With DFT-PBE, we obtain for Tl2BiP2S7 in No. 15 a lattice parameter a of 23.722 angstrom, a lattice parameter b of 6.813 angstrom, a length of lattice vector c of 19.382 angstrom and a crystallographic angle β of 119.78 deg. Calculations on MgBi4O8 in P-1 with DFT-r2SCAN yield a lattice parameter a of 6.263 angstrom, a lattice parameter b of 6.269 angstrom and a length of lattice vector c of 6.454 angstrom.